PBEsol+DMFT predicts that ScLaRu2O6 (C2/m, No. 12) has an electronic heat capacity coefficient γ of 23.05 mJ/(mol K²).
PBEsol+DMFT predicts that NbS (P-6m2) has an electronic heat capacity coefficient γ of 3.652 mJ/(mol K²).
PBEsol+DMFT gives Mg2Ni10As3P (C2, No. 5) an electronic heat capacity coefficient γ of 34.80 mJ/(mol K²).
r2SCAN meta-GGA gives MgAg2Ga2 (C2/m, No. 12) an energy above hull of 71 meV/atom, a cohesive energy of 2.66 eV/atom, a states at Fermi level of 0.31 per eV per atom, an unenhanced Sommerfeld coefficient of 3.60 mJ/(mol K²) and a density of 7.17 g/cm³.
r2SCAN meta-GGA gives LaFeSn2 (P-1, No. 2) an energy above hull of 134 meV/atom, a cohesive energy of 4.19 eV/atom, a states at Fermi level of 0.38 per eV per atom, an unenhanced Sommerfeld coefficient of 3.56 mJ/(mol K²), a density of 7.17 g/cm³ and a formation energy with spin-orbit coupling of -0.412 eV/atom.
r2SCAN meta-GGA predicts that LaCo9Ga4 (I4/mcm, No. 140) has an energy above hull of 52 meV/atom, a cohesive energy of 4.31 eV/atom, a states at Fermi level of 0.83 per eV per atom, an unenhanced Sommerfeld coefficient of 27.4 mJ/(mol K²) and a density of 8.32 g/cm³.
r2SCAN meta-GGA predicts that Sr3AuGa3Ge2 (P-62m) has an energy above hull of 114 meV/atom, a cohesive energy of 3.36 eV/atom, a states at Fermi level of 0.21 per eV per atom, an unenhanced Sommerfeld coefficient of 4.50 mJ/(mol K²), a density of 6.39 g/cm³ and a formation energy with spin-orbit coupling of -0.574 eV/atom.
PBEsol+DMFT gives HfRuIrIn (F-43m, No. 216) an electronic heat capacity coefficient γ of 1.028 mJ/(mol K²).